At the QSGW level, the potassium copper carbide K3CuC4 (#166) shows a minimum vertical gap Eg,dir in qsGW of 6.37 eV.

At the QSGW level, Be(NH2)Br (#20) shows a minimum vertical gap Eg,dir in qsGW of 8.85 eV.